Li4MnCl6F (space group I-4m2, #119) | r2SCAN+U | electron density-of-states effective mass: 1.0 m₀ | N_C (300 K): 2.6e+19 cm⁻³ | energy of the opposite-spin conduction band minimum above the CBM: 2.91 eV | m_h*: 2.2 m₀ | density of states effective mass of holes: 1.6 m₀ | effective density of states in the valence band at room temperature: 4.9e+19 cm⁻³
RbKPbF6 (space group P-31c, #163) | r2SCAN meta-GGA | electron density-of-states effective mass: 1.3 m₀ | N_C (300 K): 3.6e+19 cm⁻³ | E_CB2 − E_CB1: 0.28 eV | m_h*: 28 m₀ | density of states effective mass of holes: 27 m₀ | effective density of states in the valence band at room temperature: 3.5e+21 cm⁻³
SrMnSnBr6 (space group P-31c, #163) | r2SCAN+U+rVV10 | electron density-of-states effective mass: 1.1 m₀ | N_C (300 K): 2.8e+19 cm⁻³ | separation between the lowest conduction band and the next one of the same spin: 0.30 eV | m_h*: 1.5 m₀ | density of states effective mass of holes: 2.5 m₀ | effective density of states in the valence band at room temperature: 9.7e+19 cm⁻³
AgRhSnS4 (space group Imma, #74) | r2SCAN meta-GGA | electron density-of-states effective mass: 0.39 m₀ | N_C (300 K): 6.2e+18 cm⁻³ | E_CB2 − E_CB1: 0.29 eV | m_h*: 0.95 m₀ | density of states effective mass of holes: 2.1 m₀ | effective density of states in the valence band at room temperature: 7.5e+19 cm⁻³
ZnBeS2 (space group Cm, #8) | r2SCAN meta-GGA | electron density-of-states effective mass: 1.8 m₀ | N_C (300 K): 6e+19 cm⁻³ | E_CB2 − E_CB1: 0.06 eV | m_h*: 0.93 m₀ | density of states effective mass of holes: 1.2 m₀ | effective density of states in the valence band at room temperature: 3.2e+19 cm⁻³
KVMoF6 (space group P312, #149) | r2SCAN+U | electron density-of-states effective mass: 0.58 m₀ | N_C (300 K): 1.1e+19 cm⁻³ | separation between the lowest conduction band and the next one of the same spin: 0.25 eV | energy of the opposite-spin conduction band minimum above the CBM: 0.02 eV | density of states effective mass of holes: 48 m₀ | effective density of states in the valence band at room temperature: 8.5e+21 cm⁻³
Cs3K2AuAs2 (space group R-3m, #166) | r2SCAN+rVV10 | electron density-of-states effective mass: 0.29 m₀ | N_C (300 K): 3.9e+18 cm⁻³ | E_CB2 − E_CB1: 0.00 eV | m_h*: 1.4 m₀ | density of states effective mass of holes: 7.3 m₀ | effective density of states in the valence band at room temperature: 4.9e+20 cm⁻³
BeZnSi2P4 (space group I-4) | r2SCAN meta-GGA | electron density-of-states effective mass: 1.2 m₀ | N_C (300 K): 3.2e+19 cm⁻³ | E_CB2 − E_CB1: 0.00 eV | m_h*: 0.46 m₀ | density of states effective mass of holes: 1.4 m₀ | effective density of states in the valence band at room temperature: 4.3e+19 cm⁻³